First-principles data

We ran r²SCAN on monoclinic AgAl in P2₁/m and found that its unit-cell volume is 134.7 Å³ and its number of atoms in the cell is 8.

When Heusler CuAuZn₂ is calculated with r²SCAN, the unit-cell volume is 226.2 Å³ and the number of formula units Z is 4.

We ran PBEsol on Mg4ZnCdO6 in C2 and found that its unit-cell volume (Z = 2) is 242.3 Å³.

We ran PBE on trigonal CdHgSbCl in P3m1 and found that its unit-cell volume is 143.5 Å³, its number of formula units Z is 1 and its volume per atom is 35.88 Å³.